Computed values

amorphous W64Si36 was studied in DFT-r2SCAN (remark: a learned potential made the glass; not converged), where its thermopower at 300 K equals -3.7 μV/K.